DFT results

Pb7MgSSe7 (P3m1, #156) was studied in GGA-PBEsol, where its conventional cell volume (16 atoms) equals 534.1 Å³ and its volume per atom equals 33.38 Å³. Sc2BaB2O7 (R32, #155) was studied in GGA-PBEsol, where its conventional cell volume (hexagonal axes) equals 629.2 Å³ and its number of formula units Z equals 3.